Simulation summary

Task: estimate the r²SCAN result for Nb2Fe3Ge (P63/mmc).
Answer: energy above hull 19 meV/atom, cohesive energy 5.36 eV/atom, states at Fermi level 0.81 per eV per atom, unenhanced Sommerfeld coefficient 11.40 mJ/(mol K²) and density 8.50 g/cm³

Q: What does r²SCAN give for Mg8Pd2In (C2/m)?
A: The energy above hull is 12 meV/atom, the cohesive energy is 2.54 eV/atom, the states at Fermi level is 0.28 per eV per atom, the unenhanced Sommerfeld coefficient is 7.3 mJ/(mol K²) and the density is 3.98 g/cm³.

Task: estimate the r²SCAN result for Zr4FeSi (P4/mcc).
Answer: energy above hull 78 meV/atom, cohesive energy 5.73 eV/atom, states at Fermi level 0.58 per eV per atom, unenhanced Sommerfeld coefficient 8.16 mJ/(mol K²) and density 6.43 g/cm³

Task: estimate the r²SCAN+rVV10 result for MgZnBi (C2/m).
Answer: energy above hull 131 meV/atom, cohesive energy 2.06 eV/atom, states at Fermi level 0.19 per eV per atom, unenhanced Sommerfeld coefficient 1.35 mJ/(mol K²), density 6.65 g/cm³ and formation energy with spin-orbit coupling -0.023 eV/atom

Q: What does r²SCAN give for Mg2Ir6B (Fm-3m)?
A: The energy above hull is 43 meV/atom, the cohesive energy is 6.13 eV/atom, the states at Fermi level is 0.71 per eV per atom, the unenhanced Sommerfeld coefficient is 15.12 mJ/(mol K²), the density is 16.04 g/cm³ and the formation energy with spin-orbit coupling is -0.294 eV/atom.

Q: What does r²SCAN give for HfIrSi (Pnma)?
A: The energy above hull is 0.0 meV/atom, the cohesive energy is 7.21 eV/atom, the states at Fermi level is 0.58 per eV per atom, the unenhanced Sommerfeld coefficient is 4.08 mJ/(mol K²), the density is 14.07 g/cm³ and the formation energy with spin-orbit coupling is -1.159 eV/atom.

Task: estimate the r²SCAN+rVV10 result for Au4GeBi5 (C2/m).
Answer: energy above hull 107 meV/atom, cohesive energy 3.10 eV/atom, states at Fermi level 0.44 per eV per atom, unenhanced Sommerfeld coefficient 10.4 mJ/(mol K²), density 12.42 g/cm³ and formation energy with spin-orbit coupling 0.120 eV/atom

Task: estimate the r²SCAN result for SrCaAg4 (Imm2).
Answer: energy above hull 7 meV/atom, cohesive energy 2.84 eV/atom, states at Fermi level 0.36 per eV per atom, unenhanced Sommerfeld coefficient 5.10 mJ/(mol K²) and density 6.37 g/cm³

Task: estimate the r²SCAN result for PtCu14Zn (Amm2).
Answer: energy above hull 22 meV/atom, cohesive energy 3.92 eV/atom, states at Fermi level 0.26 per eV per atom, unenhanced Sommerfeld coefficient 9.6 mJ/(mol K²), density 10.06 g/cm³ and formation energy with spin-orbit coupling -0.059 eV/atom

Task: estimate the r²SCAN result for Ni5Te (P-62m).
Answer: energy above hull 152 meV/atom, cohesive energy 4.17 eV/atom, states at Fermi level 0.92 per eV per atom, unenhanced Sommerfeld coefficient 13.02 mJ/(mol K²), density 9.78 g/cm³ and formation energy with spin-orbit coupling 0.091 eV/atom

Q: What does r²SCAN give for BaRhIrGa2 (P4/nmm)?
A: The energy above hull is 97 meV/atom, the cohesive energy is 4.66 eV/atom, the states at Fermi level is 0.42 per eV per atom, the unenhanced Sommerfeld coefficient is 5.00 mJ/(mol K²), the density is 9.45 g/cm³ and the formation energy with spin-orbit coupling is -0.588 eV/atom.

Task: estimate the r²SCAN+U result for Ra2MnCmO6 (Fm-3m).
Answer: energy above hull 64 meV/atom, states at Fermi level 0.25 per eV per atom, unenhanced Sommerfeld coefficient 0.71 ×10⁻⁴ k_B/K per atom, density 9.58 g/cm³, net moment 9 μB per formula unit and formation energy with spin-orbit coupling -2.748 eV/atom

Q: What does r²SCAN give for Na2AsS2 (C2/m)?
A: The energy above hull is 76 meV/atom, the cohesive energy is 3.06 eV/atom, the states at Fermi level is 0.05 per eV per atom, the unenhanced Sommerfeld coefficient is 0.65 mJ/(mol K²) and the density is 2.55 g/cm³.

Task: estimate the r²SCAN result for Ta3Mo13 (Amm2).
Answer: energy above hull 18 meV/atom, cohesive energy 6.16 eV/atom, states at Fermi level 0.48 per eV per atom, unenhanced Sommerfeld coefficient 18.2 mJ/(mol K²), density 11.59 g/cm³ and formation energy with spin-orbit coupling -0.093 eV/atom

Task: estimate the r²SCAN result for CaPtInSn (Cmc21).
Answer: energy above hull 0.0 meV/atom, cohesive energy 4.17 eV/atom, states at Fermi level 0.29 per eV per atom, unenhanced Sommerfeld coefficient 2.68 mJ/(mol K²), density 8.60 g/cm³ and formation energy with spin-orbit coupling -0.804 eV/atom

Task: estimate the r²SCAN+rVV10 result for Ce2AmBi3 (P-3m1).
Answer: energy above hull 33 meV/atom, cohesive energy 4.17 eV/atom, states at Fermi level 1.27 per eV per atom, unenhanced Sommerfeld coefficient 18.00 mJ/(mol K²), density 9.19 g/cm³ and formation energy with spin-orbit coupling -0.974 eV/atom

Q: What does r²SCAN give for WNi2Zn (P4/mmm)?
A: The energy above hull is 58 meV/atom, the cohesive energy is 4.78 eV/atom, the states at Fermi level is 0.62 per eV per atom, the unenhanced Sommerfeld coefficient is 5.84 mJ/(mol K²), the density is 12.35 g/cm³ and the formation energy with spin-orbit coupling is -0.086 eV/atom.

Task: estimate the r²SCAN result for Hf3MoAl8 (R3m).
Answer: energy above hull 88 meV/atom, cohesive energy 4.84 eV/atom, states at Fermi level 0.38 per eV per atom, unenhanced Sommerfeld coefficient 10.8 mJ/(mol K²), density 7.12 g/cm³ and formation energy with spin-orbit coupling -0.386 eV/atom

Task: estimate the r²SCAN+rVV10 result for Y6Te5S (C2/m).
Answer: energy above hull 21 meV/atom, cohesive energy 5.16 eV/atom, states at Fermi level 0.17 per eV per atom, unenhanced Sommerfeld coefficient 4.9 mJ/(mol K²), density 6.00 g/cm³ and formation energy with spin-orbit coupling -1.684 eV/atom

Task: estimate the r²SCAN result for CaRh3Sn2 (P6mm).
Answer: energy above hull 0.0 meV/atom, cohesive energy 4.76 eV/atom, states at Fermi level 0.45 per eV per atom, unenhanced Sommerfeld coefficient 6.36 mJ/(mol K²), density 8.14 g/cm³ and formation energy with spin-orbit coupling -0.599 eV/atom

Q: What does r²SCAN+rVV10 give for SrLa2SnO (P4/mmm)?
A: The energy above hull is 65 meV/atom, the cohesive energy is 5.01 eV/atom, the states at Fermi level is 0.67 per eV per atom, the unenhanced Sommerfeld coefficient is 7.95 mJ/(mol K²), the density is 6.42 g/cm³ and the formation energy with spin-orbit coupling is -1.665 eV/atom.

Q: What does r²SCAN give for W2NiIr9 (P4/mmm)?
A: The energy above hull is 14 meV/atom, the cohesive energy is 7.29 eV/atom, the states at Fermi level is 0.56 per eV per atom, the unenhanced Sommerfeld coefficient is 15.8 mJ/(mol K²), the density is 21.02 g/cm³ and the formation energy with spin-orbit coupling is -0.231 eV/atom.

Q: What does r²SCAN give for SrPdGa2Ge (Cmcm)?
A: The energy above hull is 0.0 meV/atom, the cohesive energy is 3.76 eV/atom, the states at Fermi level is 0.29 per eV per atom, the unenhanced Sommerfeld coefficient is 3.40 mJ/(mol K²) and the density is 6.69 g/cm³.

Q: What does r²SCAN give for ZrIn3 (Pm-3m)?
A: The energy above hull is 56 meV/atom, the cohesive energy is 3.50 eV/atom, the states at Fermi level is 0.49 per eV per atom, the unenhanced Sommerfeld coefficient is 4.60 mJ/(mol K²) and the density is 8.07 g/cm³.